Computed values

crystal, symmetry, theory, result
elemental rhodium, #225, GGA-PBEsol, volume of the conventional unit cell 53.98 Å³; number of atoms in the cell 4; volume per atom 13.49 Å³
Rb2AcNp2O7, P21, r²SCAN+U, volume of the conventional unit cell (24 atoms) 439.0 Å³; volume per atom 18.29 Å³
AlAuO₆W, #12, r²SCAN, volume of the conventional unit cell 889.9 Å³; number of atoms in the cell 72
InNi₂Sb, #4, LDA, volume of the conventional unit cell 125.2 Å³; number of formula units Z 2